Simulation summary

Calculations on Fm-3m Ir(100) on F-43m AlSb(100) with r2SCAN+rVV10 with HSE06 band edges (remark: this method failed a lab check: a barrier's change between two metals on one substrate) yield a Schottky barrier Φn of 1.36 eV and a Schottky barrier Φp of 0.19 eV.
Calculations on a film of fluorite-type NiSi2(111) on hexagonal BN(0001) with r2SCAN+rVV10 with HSE06 band edges (remark: this method failed a lab check: a barrier's change between two metals on one substrate) yield a Schottky barrier Φn of 3.17 eV and a Schottky barrier Φp of 2.35 eV.
With r2SCAN with HSE06 band edges, we obtain for a ZrMo2 contact on GaP(001) (remark: this method failed its lab check) a Schottky barrier Φn of 0.93 eV and a Schottky barrier Φp of 1.30 eV.
With r2SCAN with HSE06 band edges, we obtain for TaGe2 on GaAs(110) (remark: this method failed a lab check: a barrier's change between two contacts on one III–V crystal; this method failed a lab check: a barrier's change between two nitrides or other such compounds on Si or Ge) a Schottky barrier Φn of 0.41 eV and a Schottky barrier Φp of 0.82 eV.
With r2SCAN with HSE06 band edges, we obtain for a TiSi2 contact on InAlP2(110) (remark: this method failed a lab check: a barrier's change between two contacts on one III–V crystal; this method failed a lab check: a barrier's change between two nitrides or other such compounds on Si or Ge) a Schottky barrier Φn of 0.961 eV and a Schottky barrier Φp of 1.27 eV.
With r2SCAN with HSE06 band edges, we obtain for AuAl2 on β-Ga2O3(001) (remark: this method failed its lab check) a Schottky barrier Φn of 0.03 eV and a Schottky barrier Φp of 4.16 eV.
Calculations on monolayer GeS contacted by Bi(0001) with r2SCAN+rVV10 with HSE06 band edges (remark: this method failed a lab check: a barrier's change between two contacts, against spectra) yield a Schottky barrier Φn of 1.084 eV and a Schottky barrier Φp of 1.316 eV.
With r2SCAN+rVV10 with HSE06 band edges, we obtain for Cmcm LaRh(010) on F-43m ZrCoBi(100) (remark: this method failed a lab check: a barrier's change between two metals on one substrate) a Schottky barrier Φn of 0.35 eV and a Schottky barrier Φp of 0.94 eV.
With r2SCAN+rVV10 with HSE06 band edges, we obtain for a film of hexagonal Hf(0001) on wurtz-stannite AgCd2GaS4(110) (remark: this method failed a lab check: a barrier's change between two metals on one substrate) a Schottky barrier Φn of 0.155 eV and a Schottky barrier Φp of 2.07 eV.
With r2SCAN with HSE06 band edges, we obtain for Nb3Ge on Si(111) a Schottky barrier Φn of 0.436 eV and a Schottky barrier Φp of 0.683 eV.
Calculations on a film of tetragonal Mo3B2(100) on cubic TlBr(110) with r2SCAN+rVV10 with HSE06 band edges (remark: this method failed a lab check: a barrier's change between two metals on one substrate) yield a Schottky barrier Φn of -0.103 eV and a Schottky barrier Φp of 1.95 eV.
Calculations on a film of cubic HfC(100) on zircon-type HfSiO4(110) with r2SCAN+rVV10 with HSE06 band edges (remark: this method failed a lab check: a barrier's change between two metals on one substrate) yield a Schottky barrier Φn of 2.44 eV and a Schottky barrier Φp of 4.85 eV.